Simulation summary

When orthorhombic Ir6Zn3Al2Ga in Cmmm is calculated with DFT (r2SCAN), the E_form is -0.6 eV atom⁻¹.

When monoclinic K3Tl2AgI6 in C2/m is calculated with r2SCAN+rVV10, the V_zz at the Tl nucleus is 2.69 ×10²¹ V/m², the Tl quadrupolar asymmetry parameter η_Q is 0.17, the V_zz at the Ag nucleus is -0.186 ×10²¹ V/m² and the Ag quadrupolar asymmetry parameter η_Q is 0.49.

We ran DFT (r2SCAN) on metanatrolite (Na2Al2Si3O10) in C2 and found that its frequency of the strongest IR mode is 956 1/cm, its integrated intensity of the strongest infrared absorption band is 1072 km/mol, its total infrared intensity is 10212 km/mol and its highest polar longitudinal optical phonon frequency is 1134 1/cm.

We ran r2SCAN+rVV10 shifted to the HSE06 gap on monoclinic CdZnSe2 in Cm and found that its real part of the refractive index for E ∥ b at 589 nm is 2.73, its n_a(589 nm) is 2.76 and its refractive index at 589 nm normal to the ab plane is 2.79.

We ran DFT (r2SCAN) on PtAg2Au2 in P-1 and found that its E_form is 0.0 eV atom⁻¹.

We ran r2SCAN+U on monoclinic CaLaBiFeO6 in Pc and found that its average phonon frequency of the Ca atoms is 191 1/cm, its average phonon frequency of the La atoms is 124 1/cm, its average phonon frequency of the Bi atoms is 132 1/cm, its average phonon frequency of the Fe atoms is 234 1/cm and its average phonon frequency of the O atoms is 334 1/cm.

When interstitial Mg in Mg2ZnO3 in Cmc21 (in the growth that favours it most) is calculated with r2SCAN with HSE06 band edges (remark: further charges may be stable), the formation energy with the Fermi level at midgap is 1.95 eV.

When SrFe2As2 in I4/mmm is calculated with optB86b-vdW (remark: in its own antiferromagnetic order), the magnetization M is 0.0 μB per atom.